Computed values

[r2SCAN+rVV10] Sc₂Te₃ (space group #15), pressure: 6 GPa: N(E) within ~0.2 eV of EF = 0.059 states/eV per atom
[DFT (PBEsol)] Mn₇Pb (space group #225), with the lattice vectors of Mn₇Ge (remark: doubtful): N(E) within ~0.2 eV of EF = 1.243 states/eV per atom, near-EF spin polarization = 13.38 %, maximum site-projected spin moment = 1.637 μ_B
[GAM] Ta2Nb (space group P4/nmm): N(E) within ~0.2 eV of EF = 1.418 states/eV per atom, Hill shear modulus = 74.82 GPa, isotropic Young's modulus in the Voigt–Reuss–Hill (VRH) scheme = 198.3 GPa, elastic stiffness coefficient c11 = 259.3 GPa, elastic stiffness coefficient c12 = 154.4 GPa, elastic stiffness coefficient c13 = 154.4 GPa
[v2-sregTM] Rb₂AgF₅ (space group #123), uniaxial strain ∥ [100]: -1.5%, transverse dimensions constant: N(E) within ~0.2 eV of EF = 0.627 states/eV per atom
[DFT (PBEsol)] La₂Y₂In₂O (space group #139), with the lattice vectors of La₂Sc₂In₂O (remark: doubtful: the average over energy may be far from the value at the Fermi level itself, and can even change the other way): N(E) within ~0.2 eV of EF = 0.699 states/eV per atom
[SOGGA] ordered Si₀.₅Ge₀.₁₂₅Sn₀.₃₇₅ (space group #3), under uniaxial strain of +1.2% in the [001] direction: N(E) within ~0.2 eV of EF = 0.049 states/eV per atom, strain energy Es = 0.795 meV/atom, σ (uniaxial, tension positive) = 0.886 GPa
[DFT (r2SCAN)] HfVS3Se (space group Pm): N(E) within ~0.2 eV of EF = 0.301 states/eV per atom, near-EF spin polarization = 76.58 %, maximum site-projected spin moment = 1.270 μ_B
[r2SCAN+SOC] AuCu₄Sb (space group #216): N(E) within ~0.2 eV of EF = 0.207 states/eV per atom
[HISS] Ti₂CN (space group #59): N(E) within ~0.2 eV of EF = 0.214 states/eV per atom
[rev-vdW-DF2] Au₅Sn (space group #155), pressure: 10 GPa: N(E) within ~0.2 eV of EF = 0.264 states/eV per atom
[DFT (r2SCAN)] Ti₄CoAl₃ (space group #8): N(E) within ~0.2 eV of EF = 0.876 states/eV per atom
[DFT (r2SCAN)] TiSn (space group #191): N(E) within ~0.2 eV of EF = 0.510 states/eV per atom, near-EF spin polarization = 1.90 %, maximum site-projected spin moment = 0.762 μ_B, direction-averaged ωp = 3.142 eV, unscreened plasma energy in the basal plane = 3.370 eV, ħω_p,c = 2.625 eV